We ran DFT (r2SCAN) on half-Heusler MgNiBi in F-43m and found that its shear modulus is 39.3 GPa, its Young's modulus is 101 GPa, its Poisson ratio is 0.28, its density is 8.14 g/cm³, its hydrostatic bulk modulus is 78.0 GPa and its universal anisotropy index is 0.01.